Simulation summary

* Ba4 Ga3 Si1 (Pmm2): DFT (r2SCAN) stiffness coefficient c44 14.8 GPa, stiffness coefficient c55 11.8 GPa, stiffness coefficient c66 25.3 GPa
* S1 Sb2 Te3 Y6 (C2/m): r²SCAN+rVV10 stiffness coefficient c11 145 GPa, stiffness coefficient c12 23.8 GPa, stiffness coefficient c13 29.6 GPa, stiffness coefficient c22 120 GPa, stiffness coefficient c23 63.3 GPa, stiffness coefficient c33 114 GPa
* O24 P6 Ti3 V2 W1 (R3): r²SCAN+U and HSE06 stiffness coefficient c11 225 GPa, stiffness coefficient c12 114 GPa, stiffness coefficient c13 96.9 GPa, stiffness coefficient c33 169 GPa, stiffness coefficient c44 70.7 GPa, stiffness coefficient c14 -2.9 GPa
* In1 Sc2 Se4 (Cmcm): DFT (r2SCAN) stiffness coefficient c11 121 GPa, stiffness coefficient c12 33.2 GPa, stiffness coefficient c13 23.5 GPa, stiffness coefficient c22 107 GPa, stiffness coefficient c23 41.3 GPa, stiffness coefficient c33 102 GPa
* C13H18N2O4 (Cc): r²SCAN+rVV10 stiffness coefficient c11 11.8 GPa, stiffness coefficient c12 9.0 GPa, stiffness coefficient c13 11.4 GPa, stiffness coefficient c22 24.1 GPa, stiffness coefficient c23 9.0 GPa, stiffness coefficient c33 29.5 GPa
* CeBr3 (cerium(III) bromide) (P63/m): r²SCAN+U stiffness coefficient c11 39.7 GPa, stiffness coefficient c12 14.3 GPa, stiffness coefficient c13 29.7 GPa, stiffness coefficient c33 59.0 GPa, stiffness coefficient c44 24.6 GPa
* Hf1 Ir1 Sn1 (P-62m): DFT (r2SCAN) stiffness coefficient c11 283 GPa, stiffness coefficient c12 156 GPa, stiffness coefficient c13 131 GPa, stiffness coefficient c33 231 GPa, stiffness coefficient c44 86.4 GPa
* Cr1 Ir3 Y2 (R-3m): DFT (r2SCAN) stiffness coefficient c11 311 GPa, stiffness coefficient c12 113 GPa, stiffness coefficient c13 110 GPa, stiffness coefficient c33 277 GPa, stiffness coefficient c44 44.6 GPa, stiffness coefficient c14 5.3 GPa
* CaPtSn (Pnma): DFT (r2SCAN) stiffness coefficient c11 120 GPa, stiffness coefficient c12 46.7 GPa, stiffness coefficient c13 64.6 GPa, stiffness coefficient c22 152 GPa, stiffness coefficient c23 87.6 GPa, stiffness coefficient c33 143 GPa
* Ag2 Mg1 Sc1 (Fm-3m): DFT (r2SCAN) stiffness coefficient c11 105 GPa, stiffness coefficient c12 69.0 GPa, stiffness coefficient c44 47.5 GPa
* Ca2Mg3Ga (R-3m): DFT (r2SCAN) stiffness coefficient c11 68.6 GPa, stiffness coefficient c12 20.4 GPa, stiffness coefficient c13 17.4 GPa, stiffness coefficient c33 76.0 GPa, stiffness coefficient c44 24.5 GPa, stiffness coefficient c14 7.1 GPa
* O5 P1 Sb1 (C2/c): DFT (r2SCAN) stiffness coefficient c44 28.2 GPa, stiffness coefficient c55 112 GPa, stiffness coefficient c66 51.2 GPa, stiffness coefficient c15 30.0 GPa, stiffness coefficient c25 31.9 GPa, stiffness coefficient c35 -28.5 GPa
* La2RhCuGe4 (Amm2): DFT (r2SCAN) stiffness coefficient c44 55.7 GPa, stiffness coefficient c55 54.7 GPa, stiffness coefficient c66 44.7 GPa
* Cr5 Se8 Sr1 (Cm): DFT (r2SCAN) stiffness coefficient c11 75.7 GPa, stiffness coefficient c12 30.7 GPa, stiffness coefficient c13 42.8 GPa, stiffness coefficient c22 123 GPa, stiffness coefficient c23 37.0 GPa, stiffness coefficient c33 98.3 GPa
* Ga1 Pd7 (Fm-3m): DFT (r2SCAN) stiffness coefficient c11 217 GPa, stiffness coefficient c12 166 GPa, stiffness coefficient c44 66.6 GPa
* Ga8 La2 Pt1 (P4/mmm): DFT (r2SCAN) stiffness coefficient c11 151 GPa, stiffness coefficient c12 33.4 GPa, stiffness coefficient c13 45.7 GPa, stiffness coefficient c33 131 GPa, stiffness coefficient c44 38.6 GPa, stiffness coefficient c66 37.5 GPa